Ge4Se3S in P-1 by r2SCAN+rVV10 -> C$_V$ at 50 K 74.4 J/(mol K), C$_V$ at 100 K 137.6 J/(mol K), C$_V$ at 200 K 179.2 J/(mol K), C$_V$ at 298 K 189.6 J/(mol K), C$_V$ at 600 K 196.8 J/(mol K), C$_V$ at 1000 K 198.4 J/(mol K)
Y$_3$MoO$_6$ in R-3, no. 148 by r2SCAN+U -> vibrational entropy at 50 K 9 J/(mol K), vibrational entropy at 100 K 41 J/(mol K), vibrational entropy at 200 K 123 J/(mol K), vibrational entropy at 298 K 195 J/(mol K), vibrational entropy at 600 K 348 J/(mol K), vibrational entropy at 1000 K 471 J/(mol K)
FeSn with gold occupying 4 out of 12 iron sites and zinc occupying 1 out of 12 tin sites by r2SCAN (remark: it fails the test of stability) -> relative volume of formation -1.82 %, formation energy 0.0468 eV/atom, E$_{hull}$ (compound itself excluded from the hull) 0.1354 eV/atom
MoIrPt in Imm2, no. 44 by r2SCAN -> convex hull distance ΔE$_{hull}$ 66 meV/atom, atomisation energy per atom 6.45 eV atom⁻¹, electronic density of states at the Fermi level N(E$_F$) 0.61 per eV per atom, bare Sommerfeld coefficient 4.29 mJ/(mol K²), volumetric mass density 17.99 g/cm3, formation enthalpy with spin-orbit coupling -0.296 eV atom⁻¹